[DFT (r2SCAN)] P substituting for As at the Pd(001)/GaAs(001) interface, 1.56×10¹⁴ per cm² (remark: an idealized interface; this method failed its lab check on Si and Ge): electron barrier = 0.55 eV, hole barrier = 0.41 eV
[r2SCAN with HSE06 band edges] CaSi on Si(110), with segregated N (remark: this method failed its lab check): electron barrier = 0.73 eV, hole barrier = 0.39 eV
[r2SCAN with HSE06 band edges] Sc5Si3 on Si(001), with segregated Se (remark: this method failed its lab check): electron barrier = 0.21 eV, hole barrier = 0.91 eV
[r2SCAN+rVV10 with HSE06 band edges] film of monoclinic Nb2Se3(10-1) on HfO2(010) (Pbca), fit 2 (remark: this method failed a lab check: a barrier's change between two metals on one substrate): electron barrier = 2.29 eV, hole barrier = 3.71 eV
[r2SCAN+rVV10 with HSE06 band edges] film of tetragonal Mn2Au(110) on cubic InP(111)B (remark: this method failed a lab check: a barrier's change between two metals on one substrate): electron barrier = 0.383 eV, hole barrier = 0.999 eV
[r2SCAN+rVV10 with HSE06 band edges] film of orthorhombic PtSi(100) on orthorhombic MoO3(100) (remark: this method failed a lab check: a barrier's change between two metals on one substrate): electron barrier = 0.244 eV, hole barrier = 2.96 eV
[r2SCAN+rVV10 with HSE06 band edges] InSe monolayer/Sn(101) interface (remark: this method failed a lab check: a barrier's change between two contacts, against spectra): electron barrier = 0.38 eV, hole barrier = 2.032 eV
[r2SCAN+rVV10 with HSE06 band edges] film of cubic LaRu2(110) on cubic ScPdSb(110) (remark: this method failed a lab check: a barrier's change between two metals on one substrate): electron barrier = 0.43 eV, hole barrier = -0.03 eV